Calculated properties

At the r²SCAN+rVV10 level, AgBiP2Se6 [#163] shows a ΔEf of -0.24 eV/atom. At the PBE level, SrIr2As2 [I4/mmm] shows a ΔEf of -0.59 eV/atom. At the PBE level, Sc3Cu4Sn4 [P-43m] shows a ΔEf of -0.32 eV/atom. According to r2SCAN, Mo2CoB2 [#127] has a ΔEf of -0.38 eV/atom. At the r²SCAN+U+rVV10 level, LiV2O3(OH) [P21/m] shows a ΔEf of -2.22 eV/atom. According to r2SCAN, Rh2Ge [#62] has a ΔEf of -0.47 eV/atom. At the r²SCAN+rVV10 level, Na2SnAs2 [P-4m2] shows a ΔEf of -0.36 eV/atom. In the lab, ZrCl4 (P2/c) shows a formation enthalpy of -233 kcal/mol (298 K). According to r²SCAN+rVV10, ZrCl4 [Pca21] has a ΔEf of -2.16 eV/atom.